Formula  Space group  Theory  Density of electronic states at εF [per eV per atom]
ordered W0.5Mo0.5  P4/nmm  r2SCAN meta-GGA  0.47
Y3Ag4  I4/mmm  r2SCAN meta-GGA  0.45
La2RhBi4  P-4m2  r2SCAN+rVV10  0.82
AgBa2Mg  Cmcm  r2SCAN meta-GGA  1.02
C15 HfW2  -  r2SCAN meta-GGA  0.36
Sr3Pd2Sn3  Cmcm  r2SCAN meta-GGA  0.75
Ag6F5  C2/m  r2SCAN meta-GGA  0.14
Ba4Sb2F  I4/mmm  r2SCAN+rVV10  0.73
Sc6SiSn2  P-62m  r2SCAN meta-GGA  0.45
IrLaSb  I41md  r2SCAN+rVV10  0.45
CoZn  P4/mmm  r2SCAN meta-GGA  0.59
Ag3Al2Y  Cmmm  r2SCAN meta-GGA  0.37
Ba3LaO4  I4/mmm  r2SCAN meta-GGA  0.23
beta-As2BaZn2  -  r2SCAN meta-GGA  0.007
AuNbPdRh  I-4m2  r2SCAN meta-GGA  0.42
Ca3Rh2Zn4  C2/m  r2SCAN meta-GGA  0.35